Simulation summary

Formula, Space group, Functional, Result
Ir₂RhTa₃, P4/mmm, r2SCAN, unscreened Drude plasma energy 7.26 eV; lowest unscreened intraband plasma energy over electric-field directions 6.87 eV; solar absorptance of an opaque sample 38 %; visible light transmission (VLT) through a 10 nm film 18 %; hyperbolic bandwidth 0.00 eV; mean imaginary dielectric constant ε₂ due to interband transitions at wavelengths of 800 to 2500 nm 16
AsGePSi, P3m1, r²SCAN and r²SCAN+rVV10, electronic dielectric constant 9.88; ε_ion 0.66; refractive index 3.14; birefringence Δn 0.545; R (below Eg) 0.268; αe 16.0 Å³ per formula unit